Simulation summary

Calculations on Ba4Rh2AgAuN2 [I4/mmm] with PET-OMat-S (machine-learned potential) yield a unit cell volume of 517.9 Å³, a number of formula units Z of 2 and a volume per atom of 25.89 Å³.